DFT results

cubic FeV₂O₄ | HSE06 | magnetic moment per atom: 1.14 μB per atom [observed: saturation moment per atom 0.151 μB (spinel, 4 K)]
tetragonal Na₂UCl₆ [P4₂/mnm] | r2SCAN+U | magnetic moment per atom: 0.22 μB per atom
tetragonal holmium oxide chloride [P4/nmm] | r2SCAN+rVV10 (remark: 4f moments left out) | magnetic moment per atom: 0.00 μB per atom
orthorhombic TmRhGe [Pnma] | r2SCAN (remark: 4f moments left out) | magnetic moment per atom: 0.00 μB per atom
tetragonal RhPt₆Ag [P4/mmm] | r2SCAN | magnetic moment per atom: 0.37 μB per atom
NaCl-type cerium monosulfide | PBE | magnetic moment per atom: 0.00 μB per atom
ZrCrAs2 [P-3m1] | r2SCAN | magnetic moment per atom: 0.00 μB per atom
tetragonal Mn₂Rh₉Ir [P4/mmm] | r2SCAN | magnetic moment per atom: 0.00 μB per atom